* AlB2-type NbB2 (P6/mmm), +3.6% biaxial strain in the (10-10) plane: WC N(E) within ~0.2 eV of E<sub>F</sub> 0.383 states/eV per atom, average Fermi velocity 7.554 10⁵ m/s, E(ε) − E(0) 44.03 meV per atom, mean biaxial stress (tension positive) 20.16 GPa
* triclinic V<sub>2</sub>O<sub>2</sub>F<sub>3</sub> (P-1): r2SCAN+U magnetization 0.46 T
* cubic SrFeGa<sub>3</sub> (Pm-3m): r2SCAN meta-GGA Im ε<sub>inter</sub> at ħω = 0.5 eV 11, Im ε<sub>inter</sub> at ħω = 0.75 eV 22, Im ε<sub>inter</sub> at ħω = 1 eV 15, Im ε<sub>inter</sub> at ħω = 1.25 eV 16, Im ε<sub>inter</sub> at ħω = 1.5 eV 30, Im ε<sub>inter</sub> at ħω = 2 eV 25
* hexagonal CaY<sub>2</sub>Zn<sub>6</sub> (P6/mmm): r2SCAN meta-GGA E<sub>f</sub> -0.38 eV per atom
* VMo5Si2 (P-4m2): r2SCAN meta-GGA Im ε<sub>inter</sub> at ħω = 3 eV 26, Im ε<sub>inter</sub> at ħω = 5 eV 11
* orthorhombic La<sub>2</sub>S<sub>3</sub> (Pnma), La-site Mg, Wyckoff site 4c, atomic coordinates 0.26, 0.25, 0.96: r2SCAN+rVV10 with HSE06 band edges number of unpaired spins in charge state +1 0.00, number of unpaired spins in charge state 0 1, number of unpaired spins in charge state -1 0.00
* hexagonal ScMoN<sub>2</sub> (P6<sub>3</sub>/mmc): DFT (PBEsol) ρ 6.87 g cm⁻³, E<sub>compound</sub> − E<sub>competing</sub> phases 104 meV per atom, total density of states (TDOS) at E<sub>F</sub> 0.76 per eV per atom
* WC-type NbN (P-6m2), +0.75% shear strain between [1-100] and [0001]: rMS-RPBEl N(E) within ~0.2 eV of E<sub>F</sub> 0.106 states/eV per atom, E(ε) − E(0) 0.495 meV per atom, τ 1.684 GPa
* I4/mmm Nd2O2Te(103) on Pnma LaYO3(100): r2SCAN+rVV10 work of interfacial separation 1.22 J m-2, shortest interatomic distance across the interface 2.29 angstrom, interface dipole potential 0.34 eV
* ScIn2S4 (Imma): r2SCAN meta-GGA rms vibrational amplitude of scandium along a single axis at T = 0 K 0.050 angstrom, rms vibrational amplitude of indium along a single axis at T = 0 K 0.043 angstrom, rms vibrational amplitude of sulfur along a single axis at T = 0 K 0.056 angstrom
* orthorhombic-I HfO2 (Pbca), F on O's site, site 8c at 0.13 0.71 0.37, in the growth that favours it most: r2SCAN with HSE06 band edges defect formation energy at mid-gap -1.52 eV
* orthorhombic AgRhO<sub>3</sub> (Pmma): r2SCAN meta-GGA Ag 4d orbital occupancy per atom 9.5, E<sub>F</sub>-referenced center of mass of the occupied Ag 4d partial DOS -3.18 eV, Rh 4d orbital occupancy per atom 6.9, E<sub>F</sub>-referenced center of mass of the occupied Rh 4d partial DOS -3.31 eV, O 2p orbital occupancy per atom 4.8, E<sub>F</sub>-referenced center of mass of the occupied O 2p partial DOS -3.97 eV